DFT results

* RhSbP in P2₁/c, at 300 K: r2SCAN frequency ω at which the normalized cumulative κ_L of 100 nm grains reaches 50% 91 cm-1, frequency ω at which the normalized cumulative κ_L of 100 nm grains reaches 90% 168 cm-1
* InGeIrO₆ in P-31c, at 600 K: r2SCAN frequency ω at which the normalized cumulative κ_L of 100 nm grains reaches 50% 80 cm-1, frequency ω at which the normalized cumulative κ_L of 100 nm grains reaches 90% 198 cm-1
* AgGa(SeO4)2 in C2/m, at 300 K: r2SCAN frequency ω at which the normalized cumulative κ_L of 100 nm grains reaches 90% 332 cm-1
* bismuth aluminum iridium oxide (BiAlIrO₆) in P-31c, at 300 K: r2SCAN frequency ω at which the normalized cumulative κ_L of 100 nm grains reaches 50% 72 cm-1, frequency ω at which the normalized cumulative κ_L of 100 nm grains reaches 90% 292 cm-1
* Pb₂BO₃F in P6₃/m, at 300 K: r2SCAN frequency ω at which the normalized cumulative κ_L of 100 nm grains reaches 50% 27 cm-1, frequency ω at which the normalized cumulative κ_L of 100 nm grains reaches 90% 196 cm-1
* SrCaZnBi₂ intermetallic in Cmc2₁, at 300 K: r2SCAN+rVV10 frequency ω at which the normalized cumulative κ_L of 100 nm grains reaches 50% 45 cm-1, frequency ω at which the normalized cumulative κ_L of 100 nm grains reaches 90% 146 cm-1
* AsS₂ in P2₁, at 600 K: r2SCAN+rVV10 frequency ω at which the normalized cumulative κ_L of 100 nm grains reaches 50% 36 cm-1, frequency ω at which the normalized cumulative κ_L of 100 nm grains reaches 90% 67 cm-1
* NiSi in Pmmn, at 300 K: r2SCAN frequency ω at which the normalized cumulative κ_L of 100 nm grains reaches 50% 121 cm-1, frequency ω at which the normalized cumulative κ_L of 100 nm grains reaches 90% 208 cm-1
* BaBiO(BO3) in Pnma, at 600 K: r2SCAN frequency ω at which the normalized cumulative κ_L of 100 nm grains reaches 50% 47 cm-1, frequency ω at which the normalized cumulative κ_L of 100 nm grains reaches 90% 216 cm-1
* calcium magnesium chromium nitride (CaMg₂CrN₄) in Pmn2₁, at 600 K: r2SCAN frequency ω at which the normalized cumulative κ_L of 100 nm grains reaches 50% 90 cm-1, frequency ω at which the normalized cumulative κ_L of 100 nm grains reaches 90% 288 cm-1
* magnesium aluminum chromium oxide (MgAlCrO₄) in Imma, at 300 K: r2SCAN+U frequency ω at which the normalized cumulative κ_L of 100 nm grains reaches 50% 150 cm-1, frequency ω at which the normalized cumulative κ_L of 100 nm grains reaches 90% 375 cm-1
* KCr5S8 in C2/m, at 300 K: r2SCAN frequency ω at which the normalized cumulative κ_L of 100 nm grains reaches 50% 121 cm-1, frequency ω at which the normalized cumulative κ_L of 100 nm grains reaches 90% 218 cm-1
* barium yttrium sulfide (Ba₂YS₃) in C2/m, at 600 K: r2SCAN+rVV10 frequency ω at which the normalized cumulative κ_L of 100 nm grains reaches 50% 55 cm-1, frequency ω at which the normalized cumulative κ_L of 100 nm grains reaches 90% 91 cm-1
* Ga2SeS2 in I41md, at 300 K: r2SCAN+rVV10 frequency ω at which the normalized cumulative κ_L of 100 nm grains reaches 50% 50 cm-1, frequency ω at which the normalized cumulative κ_L of 100 nm grains reaches 90% 192 cm-1
* magnesium nickel cobalt fluoride (MgNiCoF₆) in P-31c, at 300 K: r2SCAN+U frequency ω at which the normalized cumulative κ_L of 100 nm grains reaches 50% 95 cm-1, frequency ω at which the normalized cumulative κ_L of 100 nm grains reaches 90% 232 cm-1
* Zn₂YLaAs₂O₂ in P4mm, at 300 K: r2SCAN frequency ω at which the normalized cumulative κ_L of 100 nm grains reaches 50% 76 cm-1, frequency ω at which the normalized cumulative κ_L of 100 nm grains reaches 90% 379 cm-1
* Ga₂Ba₄Te₂S₅ in P4/mbm, at 300 K: r2SCAN+rVV10 frequency ω at which the normalized cumulative κ_L of 100 nm grains reaches 50% 44 cm-1, frequency ω at which the normalized cumulative κ_L of 100 nm grains reaches 90% 93 cm-1
* magnesium beryllium selenide (MgBeSe₂) in I-42d, at 300 K: r2SCAN frequency ω at which the normalized cumulative κ_L of 100 nm grains reaches 50% 82 cm-1, frequency ω at which the normalized cumulative κ_L of 100 nm grains reaches 90% 149 cm-1
* Tm₂O₂CN₂ in P-3m1, at 300 K: r2SCAN frequency ω at which the normalized cumulative κ_L of 100 nm grains reaches 50% 91 cm-1, frequency ω at which the normalized cumulative κ_L of 100 nm grains reaches 90% 189 cm-1
* yttrium bismuth indium oxide (YBi₂InO₆) in P2₁/c, at 600 K: r2SCAN frequency ω at which the normalized cumulative κ_L of 100 nm grains reaches 50% 61 cm-1, frequency ω at which the normalized cumulative κ_L of 100 nm grains reaches 90% 204 cm-1
* molybdenum oxide (MoO₃) in P6₃, at 300 K: r2SCAN frequency ω at which the normalized cumulative κ_L of 100 nm grains reaches 50% 91 cm-1, frequency ω at which the normalized cumulative κ_L of 100 nm grains reaches 90% 248 cm-1
* CrVS3 in P21/m, at 600 K: r2SCAN frequency ω at which the normalized cumulative κ_L of 100 nm grains reaches 50% 86 cm-1, frequency ω at which the normalized cumulative κ_L of 100 nm grains reaches 90% 194 cm-1
* La2MnO6 in C2/c, at 300 K: r2SCAN+U frequency ω at which the normalized cumulative κ_L of 100 nm grains reaches 50% 68 cm-1, frequency ω at which the normalized cumulative κ_L of 100 nm grains reaches 90% 315 cm-1
* Ba₆Te₃SeS₂ in C2/m, at 300 K: r2SCAN+rVV10 frequency ω at which the normalized cumulative κ_L of 100 nm grains reaches 50% 47 cm-1, frequency ω at which the normalized cumulative κ_L of 100 nm grains reaches 90% 85 cm-1